Computed values

r²SCAN run on Li11AgF12 [Pmmm] finished: net magnetic moment = 0.00 μB/formula unit
HSE06 run on FePtCoNi5 [No. 123] (remark: another spin order may be lower) finished: magnetic moment = 10.10 μB per formula unit
GGA-PBEsol run on BaCd2In2 [No. 139] finished: net moment per formula unit = 0.00 μB
r2SCAN+U+rVV10 run on Rb3HgMn2Cl9 [No. 164] finished: net magnetic moment = 0.00 μB/formula unit
BLYP run on Ni2TiAl [Fm-3m] finished: total spin moment = 0.00 μB per formula unit
r2SCANh run on NaAu3O4 [No. 223] finished: total magnetic moment = 0.00 μB per formula unit
r²SCAN run on Ni3B [No. 82] finished: net moment per formula unit = 0.00 μB
r2SCAN+rVV10 run on AgGa4Te7 [Pmn21] finished: net moment = 0.00 μB/formula unit